formula & symmetry & theory & remark & result \\
\hline
Zr3Ti3SiAs2 & P-62m & SevenNet-0 (machine-learned potential) & - & volume of the unit cell (Z = 1) 161.6 Å³ \\
monoclinic AlGaSeS & Pm & SCAN+rVV10 & doubtful: the cell isn't fully relaxed & volume of the unit cell 187.0 Å³; number of atoms in the cell 8; volume per atom 23.37 Å³ \\
orthorhombic Fe3NiB2 & Fmm2 & PBEsol & - & volume of the unit cell 210.0 Å³; number of atoms in the cell 24 \\
monoclinic Ag4C4N4TeS3 & Pm & PET-MAD-S 1.6 (machine-learned potential) & - & volume of the unit cell 347.2 Å³; number of atoms in the cell 16; volume per atom 21.70 Å³ \\
cubic CrAu7 & Fm-3m & PET-OMat-S (machine-learned potential) & - & volume of the unit cell 563.1 Å³; number of atoms in the cell 32; volume per atom 17.60 Å³ \\
tetragonal Cu4S3O & I-42m & r2SCAN & - & volume of the unit cell (16 atoms) 252.0 Å³ \\
AlPS4 & I222 & MACE-MPA-0+D3(BJ) (machine-learned potential) & doubtful: it relaxed to a cell whose proportions differ from the given one's by over 8% & volume of the unit cell (12 atoms) 289.4 Å³; volume per atom 24.12 Å³ \\
RhPd3 & C2/m & PBEsol & - & volume of the unit cell 114.3 Å³; number of atoms in the cell 8 \\
tetragonal barium molybdate(VI) & I4_1/amd & r2SCAN-L & - & volume of the unit cell (24 atoms) 456.6 Å³ \\
TiTa & Cmmm & PBEsol & - & volume of the unit cell 68.19 Å³; number of formula units Z 2 \\
GaAlBi2 & I-42d & PBEsol & - & volume of the unit cell 510.0 Å³; number of atoms in the cell 16 \\
monoclinic InGa2AlO6 & Cm & MACE-MPA-0+D3(BJ) (machine-learned potential) & - & volume of the unit cell (20 atoms) 229.7 Å³ \\
1T-Li2MnO2 & - & CHGNet 0.3.0 (machine-learned potential) & - & volume of the unit cell (5 atoms) 48.05 Å³; volume per atom 9.610 Å³ \\
Sr2GeO4 & Fddd & r2SCAN & - & volume of the unit cell (Z = 8) 902.7 Å³; volume per atom 16.12 Å³ \\
zeta-Fe2N-type tungsten hemicarbide & - & PBEsol & - & volume of the unit cell 147.6 Å³; number of formula units Z 4; volume per atom 12.30 Å³ \\
tetragonal Ti7Mo & P4/mmm & MS0 & - & volume of the unit cell (Z = 1) 137.1 Å³ \\
monoclinic Mg3TiSe5 & P2/c & r2SCAN+rVV10 & - & volume of the unit cell (72 atoms) 1535 Å³ \\
rhombohedral ScSnSbTe4 & R3m & rVV10 & - & volume of the unit cell (hexagonal axes) 686.8 Å³; number of formula units Z 3 \\
Mn3Pb3Se5Te & P3m1 & SevenNet-l3i5 (machine-learned potential) & - & volume of the unit cell (Z = 1) 310.7 Å³; volume per atom 25.89 Å³ \\
HgGaSbTe & R3m & PBEsol & - & volume of the unit cell (hexagonal axes) 376.5 Å³; number of formula units Z 3 \\
B3 silver monobromide & - & GFN1-xTB (tight binding) & - & volume of the unit cell 253.0 Å³; number of formula units Z 4 \\
rhombohedral MgPb2Sn2Se5 & R3m & PBEsol & - & volume of the unit cell (hexagonal axes, 30 atoms) 781.0 Å³; volume per atom 26.03 Å³ \\
orthorhombic lead disulfide & Pnnm & LDA & - & volume of the unit cell (Z = 2) 157.6 Å³ \\
tetragonal CoVMoO6 & P4_2nm & r2SCAN+rVV10 & - & volume of the unit cell (18 atoms) 185.4 Å³ \\
tetragonal Fe2Zn & I4/mmm & r2SCAN & - & volume of the unit cell 74.16 Å³; number of atoms in the cell 6 \\
2H-tantalum disulphide & - & HSE06+D3(BJ) & - & volume of the unit cell (6 atoms) 107.7 Å³ \\
monoclinic Re3Al2Si4 & C2 & PET-MAD-S 1.6 (machine-learned potential) & - & volume of the unit cell (18 atoms) 238.9 Å³; volume per atom 13.27 Å³ \\
orthorhombic BiMg2O2(PO4) & Cmcm & r2SCAN+rVV10 & - & volume of the unit cell 484.4 Å³; number of formula units Z 4; volume per atom 12.11 Å³ \\
tetragonal CdHg3Te4 & I-42m & r2SCAN & - & volume of the unit cell 567.1 Å³; number of formula units Z 2 \\
orthorhombic MgZnAl4O8 & Amm2 & SevenNet-0+D3(BJ) (machine-learned potential) & - & volume of the unit cell 243.2 Å³; number of formula units Z 2; volume per atom 8.686 Å³ \\
tetragonal Pd2Sn3Sb & P-4m2 & r2SCAN & - & volume of the unit cell (6 atoms) 138.8 Å³ \\
hexagonal TiPdPt & P6_3/mmc & PET-OMAD-S (machine-learned potential) & - & volume of the unit cell (Z = 2) 90.27 Å³; volume per atom 15.04 Å³ \\